DFT results

Crystal & Symmetry & Case & Theory & Mean IS (vs. metallic Ru) [mm/s] \\
\hline
Ru2Si & Cm & Mössbauer signal from 99Ru nuclei & r2SCAN & -0.27 \\
ZnRu5V4 & P4/mmm & Mössbauer signal from 99Ru nuclei & r2SCAN & -0.02 \\